Calculated properties

We ran PBEsol+DMFT on 2H-NbSe2 (P63/mmc) and found that its electronic specific heat coefficient is 8.433 mJ/(mol K²). In experiments on it, the Sommerfeld coefficient is 20.49 mJ/(mol K²).

When CoAlSn (I4mm) is calculated with PBEsol+DMFT, the electronic specific heat coefficient is 3.948 mJ/(mol K²).

When LaNi2Pb (Pmma) is calculated with PBEsol+DMFT, the electronic specific heat coefficient is 8.420 mJ/(mol K²).

We ran PBEsol+DMFT on Hf3Ta2Co2 (C2/m) and found that its electronic specific heat coefficient is 15.813 mJ/(mol K²).

We ran PBEsol+DMFT on Pd4PtAg4 (I4/mmm) (+2% uniaxial strain along [001]) and found that its electronic specific heat coefficient is 10.215 mJ/(mol K²).

When TaMoPt2 (Cmmm) is calculated with PBEsol+DMFT, the electronic specific heat coefficient is 7.976 mJ/(mol K²).

When La2NiP2 (I4/mmm) is calculated with PBEsol+DMFT, the electronic specific heat coefficient is 4.365 mJ/(mol K²).

When TiTaNiGe5 (P4/mmm) is calculated with PBEsol+DMFT, the electronic specific heat coefficient is 13.432 mJ/(mol K²).

We ran PBEsol+DMFT on Mg2MnN3 (P-1) and found that its electronic specific heat coefficient is 14.250 mJ/(mol K²).

We ran PBEsol+DMFT on Sm2Rh6BC (Fm-3m) and found that its electronic specific heat coefficient is 18.53 mJ/(mol K²).

When TiRuAl4 (Amm2) is calculated with PBEsol+DMFT, the electronic specific heat coefficient is 6.852 mJ/(mol K²).

We ran PBEsol+DMFT on Ca2FeRu3Si2P2 (C2) and found that its electronic specific heat coefficient is 16.42 mJ/(mol K²).

When Co7Pt (Fm-3m) (+3% biaxial strain in the (001) plane) is calculated with PBEsol+DMFT, the electronic specific heat coefficient is 145.36 mJ/(mol K²).

When CoIr2Si2 (P-3m1) is calculated with PBEsol+DMFT, the electronic specific heat coefficient is 3.240 mJ/(mol K²).

We ran PBEsol+DMFT on V2Fe3Al (P4/mmm) and found that its electronic specific heat coefficient is 29.004 mJ/(mol K²).

We ran PBEsol+DMFT on Mn2AlB2 MAB phase (Cmmm) (+1.2% biaxial strain in the (001) plane) and found that its electronic specific heat coefficient is 19.420 mJ/(mol K²).